## Li<sub>2</sub>BaSnS<sub>4</sub> (I-42m)
r2SCAN+rVV10 results
calculated density: 3.51 g/cm³
decomposition energy (negative if stable): -35 meV atom⁻¹
cohesive energy of the solid: 4.12 eV atom⁻¹
experiment: density = 3.52 g/cm³ (tetragonal, calculated from X-ray cell)

## In2(BF4)F (P-1), gap: G0W0
the Bethe-Salpeter equation (on r2SCAN's bands) results
BSE binding energy of the lowest singlet exciton: 0.800 eV
energy of the first bright exciton relative to the lowest singlet exciton: 0.000 meV
energy of the first non-dark singlet exciton relative to the lowest singlet: 0.000 meV
first bright exciton's total oscillator strength: 2.41 per nm³
f<sub>osc</sub> (first bright exciton, optimal polarization): 7.2 per nm³
exciton singlet–triplet splitting: 715.2 meV

## Ti<sub>2</sub>ZrC<sub>3</sub> (I4/mmm)
optB88-vdW results
theoretical band gap: 0.00 eV

## Li<sub>2</sub>ZnGe (P6<sub>3</sub>/mmc)
r2SCAN+rVV10 results
calculated density: 3.95 g/cm³
decomposition energy (negative if stable): -34 meV atom⁻¹
cohesive energy of the solid: 2.62 eV atom⁻¹
electronic DOS g(E<sub>F</sub>): 0.08 per eV per atom
experiment: Li2ZnGe (low-temperature β, Li2ZnSi type, P-3m1): density = 3.77 g/cm³ (X-ray density, X-ray diffraction)

## ScZrN<sub>2</sub> (P4<sub>2</sub>/mmc)
DFT-r2SCAN results
calculated density: 5.83 g/cm³
decomposition energy (negative if stable): -6 meV atom⁻¹
cohesive energy of the solid: 6.93 eV atom⁻¹
electronic DOS g(E<sub>F</sub>): 0.23 per eV per atom

## Cs<sub>2</sub>Nb<sub>3</sub>Sn<sub>5</sub>Br (R-3m)
a learned potential, Reuss's bound at 300 K, on a structure that the potential relaxed and DFT didn't results
Reuss bulk modulus at 300 K from a machine-learning interatomic potential: 14.2 GPa

## TlAuS<sub>2</sub> (Pmmm)
r2SCAN+rVV10 results
average volume per atom: 24.5 Å^3/atom

## Ca<sub>2</sub>Au<sub>2</sub>Pb (P4/mbm)
r2SCAN, from the optical spectrum results
plasma frequency of the Drude term: 5.22 eV